Computed values

formula & symmetry & method & remark & result \\
\hline
alpha-quartz silicon(IV) oxide & - & SevenNet-l3i5 (machine-learned potential) & - & unit cell volume 120.7 Å³; number of formula units Z 3 \\
monoclinic MgZn$_{3}$O$_{4}$ & Cc & PET-OMat-S (machine-learned potential) & - & unit cell volume 395.5 Å³; number of formula units Z 4; volume per atom 12.36 Å³ \\
BeP2 & P21/c & r2SCAN meta-GGA & - & unit cell volume (24 atoms) 391.0 Å³ \\
RuPd & Pm-3m & DFT (PBE) & - & unit cell volume (Z = 1) 29.47 Å³ \\
hexagonal SrNiCuGe & P6$_{3}$mc & r2SCAN meta-GGA & - & unit cell volume (8 atoms) 157.4 Å³ \\
trigonal AgZnGa & P3m1 & HSE06 hybrid DFT & - & unit cell volume (Z = 1) 50.29 Å³ \\
cubic MgZrCo$_{4}$ & F$\bar{4}$3m & HSE06 hybrid DFT & - & unit cell volume (24 atoms) 343.8 Å³ \\
orthorhombic RhCu$_{3}$ & Cmmm & PET-OMat-S (machine-learned potential) & - & unit cell volume (8 atoms) 100.2 Å³ \\
rhombohedral RbPdPbBi & R3m & r2SCAN+rVV10 & - & unit cell volume (hexagonal axes) 392.4 Å³; number of formula units Z 3 \\
rhombohedral TiNb$_{3}$W$_{3}$Al & R3 & r2SCAN meta-GGA & - & unit cell volume (hexagonal axes, 24 atoms) 398.8 Å³ \\
triclinic As$_{5}$P$_{3}$ & P1 & DFT-LDA & doubtful: it relaxed to a cell whose proportions differ from the given one's by over 8% & unit cell volume (8 atoms) 158.1 Å³; volume per atom 19.76 Å³ \\
tetragonal Li$_{2}$FCl & P4/mmm & DFT (PBEsol) & - & unit cell volume (Z = 1) 50.62 Å³ \\
cubic Ga$_{4}$As$_{3}$P & P$\bar{4}$3m & r2SCAN+D3(BJ) & - & unit cell volume 175.8 Å³; number of formula units Z 1; volume per atom 21.98 Å³ \\
MgCd2ZnO4 & R3m & MACE-MPA-0 (machine-learned potential) & - & unit cell volume (hexagonal axes) 349.7 Å³; number of formula units Z 3 \\
monoclinic copper chromium thiophosphate & C2 & r2SCAN+rVV10 & - & unit cell volume 381.0 Å³; number of formula units Z 2 \\
C15 CaPd$_{2}$ & - & PET-OMat-S (machine-learned potential) & - & unit cell volume (24 atoms) 463.7 Å³; volume per atom 19.32 Å³ \\
tetragonal Sr$_{2}$HfO$_{4}$ & P4$_{2}$/ncm & r2SCAN meta-GGA & - & unit cell volume (Z = 4) 426.2 Å³; volume per atom 15.22 Å³ \\
monoclinic CsRaPSe$_{4}$ & P2$_{1}$/m & r2SCAN+rVV10 & - & unit cell volume (Z = 2) 472.4 Å³; volume per atom 33.74 Å³ \\
trigonal CdZn$_{2}$S$_{3}$ & P31m & r2SCAN+D3(BJ)-ATM & - & unit cell volume (12 atoms) 253.8 Å³; volume per atom 21.15 Å³ \\
NaCl-type cadmium monosulfide & - & HSEsol & - & unit cell volume (8 atoms) 156.6 Å³ \\
triclinic NbSe$_{2}$ICl & P$\bar{1}$ & r2SCAN+rVV10 & - & unit cell volume (Z = 2) 267.6 Å³ \\
ilmenite-type calcium metastannate & - & MACE-MPA-0 (machine-learned potential) & - & unit cell volume (hexagonal axes) 415.6 Å³; number of formula units Z 6 \\
trigonal BaSrAl$_{4}$O$_{8}$ & P$\bar{3}$1m & DFT-LDA & - & unit cell volume 184.0 Å³; number of formula units Z 1; volume per atom 13.14 Å³ \\
orthorhombic sodium sulfhydrate & Pmc2$_{1}$ & DFT-LDA & - & unit cell volume (Z = 4) 236.6 Å³ \\
monoclinic Y$_{6}$Sb$_{3}$AsSe$_{2}$ & C2/m & r2SCAN+rVV10 & - & unit cell volume (Z = 2) 640.3 Å³ \\
tetragonal PbHfCl$_{6}$ & P4$_{2}$/m & r2SCAN+rVV10 & - & unit cell volume 448.5 Å³; number of formula units Z 2; volume per atom 28.03 Å³ \\
zinc-blende BeS & F-43m & DFT (PBE) & - & unit cell volume 116.7 Å³; number of formula units Z 4 \\
triclinic SrFeSi$_{2}$O$_{6}$ & P$\bar{1}$ & r2SCAN+U & - & unit cell volume (20 atoms) 237.0 Å³ \\
trigonal ordered Mg$_{0.25}$Zn$_{0.75}$S$_{0.5}$Se$_{0.5}$ & P3m1 & vdW-DF2 & - & unit cell volume 191.0 Å³; number of atoms in the cell 8 \\
Y2ZrCu4Si4 & Immm & r2SCAN meta-GGA & - & unit cell volume (22 atoms) 352.9 Å³; volume per atom 16.04 Å³ \\
cementite (triiron carbide) & Pnma & optB88-vdW & - & unit cell volume (16 atoms) 150.7 Å³ \\
tetragonal barium metatantalate & P4/mmm & r2SCAN meta-GGA & - & unit cell volume 127.2 Å³; number of formula units Z 1; volume per atom 14.13 Å³ \\